r²SCAN+rVV10 shifted to the HSE06 gap run on Ag(C6H4N2)2(NO3) (space group C2) finished: refractive index n (λ → ∞) = 1.80, optical permittivity ε_opt = 3.25, real part of the complex refractive index at 589 nm = 1.85, double refraction at long wavelengths = 0.378, 589 nm birefringence = 0.415, Abbe number = 24